We ran r2SCAN fit to orders on tetragonal Fe<sub>2</sub>O(PO<sub>4</sub>) (I4<sub>1</sub>md) (transition: Néel) and found that its Curie-Weiss temperature by the fit to orders is 365 K, its magnon bandwidth by the fit to orders is 237 meV and its magnon speed by the fit to orders is 16.5 km/s.
When triclinic manganese fluoride Mn<sub>2</sub>F<sub>5</sub> (P-1) is calculated with r2SCAN+U fit to orders, the Curie-Weiss temperature by the fit to orders is 230 K and the mean-field Néel temperature by the fit to orders is 310 K. In experiments on Mn2F5 (phase not stated), the Curie-Weiss temperature is -45 K (magnetic susceptibility).
When hexagonal iron(III) fluoride (FeF<sub>3</sub>) (P6/mmm) is calculated with r2SCAN+U fit to orders, the Curie-Weiss temperature by the fit to orders is -617 K. In experiments on it, the Curie-Weiss temperature is -600 K (hexagonal tungsten bronze, approximate value).
We ran r2SCAN fit to orders on CrN (R-3m) (transition: Néel) and found that its Curie-Weiss temperature by the fit to orders is -1793 K.
We ran r2SCAN+U fit to orders on Ba2CrF6 (P-1) (transition: Curie) and found that its Curie-Weiss temperature by the fit to orders is -2 K.
When monoclinic lithium cobalt phosphate (LiCoPO<sub>4</sub>) (Pc) (transition: Néel) is calculated with r2SCAN+U fit to orders, the Curie-Weiss temperature by the fit to orders is -7 K. Experiment gives LiCoPO4 (Pnma) a Curie-Weiss temperature of -90 K.
When RbFeO2 (I-42d) (transition: Néel) is calculated with r2SCAN fit to orders, the Curie-Weiss temperature by the fit to orders is -2041 K, the magnon bandwidth by the fit to orders is 191 meV and the magnon speed by the fit to orders is 58.8 km/s.
When Ca2Mn2SbAs3 (Imm2) (transition: Néel) is calculated with r2SCAN+rVV10 fit to orders, the Curie-Weiss temperature by the fit to orders is -2263 K, the magnon bandwidth by the fit to orders is 178 meV and the magnon speed by the fit to orders is 44.2 km/s.
We ran r2SCAN+U fit to orders on orthorhombic beryllium cobalt oxide Be<sub>2</sub>CoO<sub>3</sub> (Cmc2<sub>1</sub>) (transition: Néel) and found that its Curie-Weiss temperature by the fit to orders is -61 K.
We ran r2SCAN+rVV10 fit to orders on AgFeCrF7 (Cc) (transition: Néel) and found that its Curie-Weiss temperature by the fit to orders is -373 K.
When monoclinic cobalt trifluoride (CoF<sub>3</sub>) (C2/c) (transition: Néel) is calculated with r2SCAN+U fit to orders, the Curie-Weiss temperature by the fit to orders is -563 K, the magnon bandwidth by the fit to orders is 69 meV and the magnon speed by the fit to orders is 22.7 km/s.
We ran r2SCAN+rVV10 fit to orders on monoclinic Rb<sub>2</sub>Fe<sub>4</sub>Se<sub>3</sub>S<sub>3</sub> (Pm) (transition: Néel) and found that its Curie-Weiss temperature by the fit to orders is -2171 K, its magnon bandwidth by the fit to orders is 293 meV and its magnon speed by the fit to orders is 110.7 km/s.